At the DFT (r2SCAN) level, Sc2Zr2RhIn (P4/mmm) shows a magnetic moment of 0.00 μB/formula unit. At the DFT (r2SCAN) level, Na4Rh3VS8 (R-3m) shows a total magnetic moment of 0.00 μB per formula unit. According to revTPSS, FeInO3 (R-3) has a magnetic moment of 0.00 μB per formula unit. At the r²SCAN+rVV10 level, ClOSc (P-6m2) shows a magnetic moment per formula unit of 0.00 μB. According to DFT (r2SCAN), Al3RuSc2 (P63/mmc) has a total magnetic moment per formula unit of 0.43 μB. According to r²SCAN+rVV10, IrO7Ru2 (P21212) has a net magnetic moment of 0.00 μB/formula unit. At the hybrid DFT (HSE06) level, TiTaO4 (P2/c) shows a total spin moment per formula unit of 1.00 μB. At the DFT (r2SCAN) level, Cs2F14Mg4Si (C2/m) shows a total magnetic moment of 0.00 μB/formula unit.